crystal  space group  case  method  remark  result  observed
ZnMnTeSe  R3m  -  DFT-r2SCAN  -  Weiss temperature -345 K  -
TiNb₃O₂Cl₇  C2/c  -  r2SCAN+U  -  electron effective mass m_e* at 11° to [101] 3.8 m0; electron effective mass along the b axis 8.2 m0; electron effective mass m_e* at 11° to [101̄] 19 m0  -
CaPd  Pnma  -  DFT-r2SCAN  -  width of the hyperbolic region 0.00 eV; average imaginary part of the interband relative permittivity (800–2500 nm) 38  -
NaAg₂AlH₆  Fm3̄m  -  DFT-PBEsol  -  ΔH_f 0.41 eV per atom  -
MoAs (molybdenum monoarsenide)  P6̄m2  same cell size and shape as MoP  DFT (LDA)  -  lowest zone-center optical phonon frequency (negative if imaginary) 349.0 1/cm  -
LuCuSn  P6₃mc  -  DFT-r2SCAN  -  elastic constant C11 175 GPa; elastic constant C12 67.4 GPa; elastic constant C13 44.8 GPa; elastic constant C33 143 GPa; elastic constant C44 71.8 GPa  -
Ba5As2O2  Fmmm  -  r2SCAN+rVV10  -  barium 5p occupation number per atom 5.9; occupied Ba 5p band center relative to the valence band maximum -12.96 eV; arsenic 4s occupation number per atom 1.8; occupied As 4s band center relative to the valence band maximum -8.82 eV; arsenic 4p occupation number per atom 4.8; occupied As 4p band center relative to the valence band maximum -0.86 eV  -
Mg₆SeS₂Te₃  P31m  -  DD-r2SCANH  -  computed VBM–CBM gap 3.19 eV  -
alpha-beryllium diiodide  -  -  r2SCAN shifted to the HSE06 gap+SOC  -  index of refraction for a-polarized light (589 nm) 2.01; real part of the refractive index for E ∥ b at 589 nm 2.02; refractive index n_c at 589 nm 2.09  refractive index = 1.988 (orthorhombic, at 589 nm, greatest principal value)
Zr(C₂O₄)(OH)₂  C2/c  temp. 300 K  DFT-r2SCAN  -  median phonon group velocity (heat-carrying modes) 3.1 km/s  -
Er₂Ge₂O₇ (erbium digermanate)  P4₁2₁2  point defect Sb(Ge)  DFT-HSE06  4f levels left out  transition level ε(+/-) measured from the VBM 3.79 eV; transition level ε(+/-) measured down from the CBM 1.98 eV  -
SnMoO₄  Cmmm  -  DFT-r2SCAN  -  ΔH_f -1.89 eV per atom  -
Rh₂CoSn  I4/mmm  -  DFT-r2SCAN  -  N(E_F) with SOC 0.33 per eV per atom  -
MgPt₂Al  I4/mmm  -  DFT-r2SCAN  -  lowest zone-center optical phonon frequency (negative if imaginary) 70.77 1/cm  -
Ca₄Al₅Si₆  Cmc2₁  -  DFT-r2SCAN  metallic, and in good metals electrons carry most of the heat  B/G 1.57; longitudinal wave speed c_L 6.81 km/s; transverse sound velocity 4.00 km/s; Debye-averaged speed of sound 4.43 km/s; Θ_D 479 K; κ_min 1.1 W/mK  -
C₁₀H₉BrO₅  P1̄  -  r2SCAN+rVV10  -  modulus of elasticity in shear 4.8 GPa; elastic modulus (E) 12.8 GPa; lateral contraction ratio ν 0.34; ρ 2.00 g/cm³; modulus of hydrostatic compression 12.6 GPa; universal anisotropy index A^U 5.0  -